Computed values

crystal; symmetry; theory; result
2H-copper aluminum dioxide; P6_3/mmc; PBEsol; cell volume (Z = 2) 79.36 Å³
rhombohedral HfTi3CN3; R3m; r2SCAN; "cell volume (hexagonal axes) 245.0 Å³; number of atoms in the cell 24"
monoclinic AlSnBrCl4; C2/m; r2SCAN+rVV10; cell volume (Z = 4) 911.1 Å³
Ca2SbN3; C2/m; r2SCAN; "cell volume 321.1 Å³; number of formula units Z 4"
rhombohedral LaEuTe2; R-3m; r2SCAN+rVV10; "cell volume (hexagonal axes) 405.2 Å³; number of atoms in the cell 12; volume per atom 33.77 Å³"
cubic TiIrRhCd; F-43m; HSE12; "cell volume (Z = 4) 242.5 Å³; volume per atom 15.15 Å³"
tetragonal Ta4Os2NiPdSn4; I-4; HSEsol; cell volume (Z = 2) 452.7 Å³
tetragonal Ta2RhIrSn2; I-42d; r2SCAN; "cell volume 471.1 Å³; number of atoms in the cell 24; volume per atom 19.63 Å³"
hexagonal barium aluminum tantalate; P6_3mc; HSE06; "cell volume 269.8 Å³; number of formula units Z 2"
monoclinic CdSn2O2Br2; C2/m; r2SCAN+rVV10; cell volume (14 atoms) 314.1 Å³
B3 magnesium monosulfide; -; PBEsol; "cell volume 180.7 Å³; number of atoms in the cell 8"
orthorhombic Sc2Ru3Sn; Cmmm; r2SCAN; "cell volume (Z = 2) 195.1 Å³; volume per atom 16.26 Å³"
hexagonal Nd2Mn3Cu9As7; P-6; r2SCAN; "cell volume 336.4 Å³; number of atoms in the cell 21; volume per atom 16.02 Å³"
orthorhombic CoPd4Al2; Pnma; PBE; "cell volume 399.3 Å³; number of formula units Z 4; volume per atom 14.26 Å³"
tetragonal manganous chloride; P4/nbm; PBEsol; "cell volume 245.2 Å³; number of atoms in the cell 12"
NiZn5; P-62m; r2SCAN+rVV10; cell volume (Z = 1) 77.10 Å³
monoclinic Mo2SeTe3; Pm; r2SCAN+D3(BJ); "cell volume 149.5 Å³; number of atoms in the cell 6; volume per atom 24.92 Å³"
tetragonal CaMg4Ge2; P4_2/mnm; r2SCAN; cell volume (14 atoms) 308.6 Å³
monoclinic Pd2HfTaSe6; C2/m; r2SCAN+rVV10; cell volume (40 atoms) 913.6 Å³
orthorhombic ZnHg3STe3; Pmm2; r2SCAN; cell volume (8 atoms) 247.8 Å³
trigonal BaMg2Cl6; P-31m; r2SCAN+rVV10; cell volume (9 atoms) 241.5 Å³
SnPtSe4; Imma; r2SCAN+rVV10; "cell volume 597.9 Å³; number of formula units Z 4"
orthorhombic Hf3NbCN3; Amm2; TM; "cell volume 183.4 Å³; number of atoms in the cell 16"
SrZrO3; Cmcm; PBEsol; "cell volume (Z = 8) 547.1 Å³; volume per atom 13.68 Å³"